{"compound": "MoBr3", "space_group": "P6_3/mcm", "system": "at 600 K", "method": "r2SCAN+U+rVV10", "lattice thermal conductivity within one 100 nm grain (a) [W/(m K)]": 0.30, "lattice thermal conductivity within one 100 nm grain (b) [W/(m K)]": 0.30, "lattice thermal conductivity within one 100 nm grain (c) [W/(m K)]": 4.3}
{"compound": "La2CoCrO6", "space_group": "P2_1/c", "system": "at 600 K", "method": "r2SCAN+U", "lattice thermal conductivity within one 100 nm grain (a) [W/(m K)]": 2.5, "lattice thermal conductivity within one 100 nm grain (b) [W/(m K)]": 2.4, "lattice thermal conductivity within one 100 nm grain (c) [W/(m K)]": 2.2}
{"compound": "LiNdGeO4", "space_group": "Pbcn", "system": "at 600 K", "method": "r2SCAN meta-GGA", "lattice thermal conductivity within one 100 nm grain (a) [W/(m K)]": 2.4, "lattice thermal conductivity within one 100 nm grain (b) [W/(m K)]": 1.9, "lattice thermal conductivity within one 100 nm grain (c) [W/(m K)]": 2.1}
{"compound": "K2NiF4-type Ca2SiO4", "system": "at 300 K", "method": "r2SCAN meta-GGA", "lattice thermal conductivity within one 100 nm grain (a) [W/(m K)]": 13, "lattice thermal conductivity within one 100 nm grain (b) [W/(m K)]": 13, "lattice thermal conductivity within one 100 nm grain (c) [W/(m K)]": 8.1}
{"compound": "inverse spinel NiAl2O4", "space_group": "P4_122", "system": "at 600 K", "method": "r2SCAN+U", "lattice thermal conductivity within one 100 nm grain (a) [W/(m K)]": 8.0, "lattice thermal conductivity within one 100 nm grain (b) [W/(m K)]": 8.0, "lattice thermal conductivity within one 100 nm grain (c) [W/(m K)]": 8.6}
{"compound": "ZnFeSi2O6", "space_group": "C2/c", "system": "at 600 K", "method": "r2SCAN+U", "lattice thermal conductivity within one 100 nm grain (a) [W/(m K)]": 2.0, "lattice thermal conductivity within one 100 nm grain (b) [W/(m K)]": 1.9, "lattice thermal conductivity within one 100 nm grain (c) [W/(m K)]": 3.8}
{"compound": "MnPdO4", "space_group": "C2/m", "system": "at 600 K", "method": "r2SCAN+U+rVV10", "lattice thermal conductivity within one 100 nm grain (a) [W/(m K)]": 11, "lattice thermal conductivity within one 100 nm grain (b) [W/(m K)]": 54, "lattice thermal conductivity within one 100 nm grain (c) [W/(m K)]": 38}
{"compound": "MgZnS2", "space_group": "Pmc2_1", "system": "at 300 K", "method": "r2SCAN meta-GGA", "lattice thermal conductivity within one 100 nm grain (a) [W/(m K)]": 8.6, "lattice thermal conductivity within one 100 nm grain (b) [W/(m K)]": 5.3, "lattice thermal conductivity within one 100 nm grain (c) [W/(m K)]": 6.2}